DFT-HSE06 predicts that Zr₄InSiC₂ (11-20) in P-6m2 (t_film = 8.3 Å) has a density of states within about 0.2 eV of the Fermi energy of 0.483 states/eV per atom.

AM05 predicts that CaCuP in P6₃/mmc has a density of states within about 0.2 eV of the Fermi energy of 0.139 states/eV per atom.

DFT (LDA) gives LaZn₂P₂ in I4/mmm (constrained to the LaCu₂P₂ lattice) a density of states within about 0.2 eV of the Fermi energy of 0.345 states/eV per atom.

GAM gives Mo3Al5 in Cmmm a density of states within about 0.2 eV of the Fermi energy of 0.698 states/eV per atom, a shear modulus (VRH average) of 86.19 GPa, a Young's modulus (Voigt–Reuss–Hill average) of 221.2 GPa, a polycrystalline Poisson's ratio ν (Hill average) of 0.283, an isotropic aggregate VP of 6.956 km s⁻¹ and a speed of sound (shear waves, polycrystal) of 3.828 km s⁻¹.